First-principles data

* SnAg2Li6 [R-3m]: r²SCAN+rVV10 compression modulus 37 GPa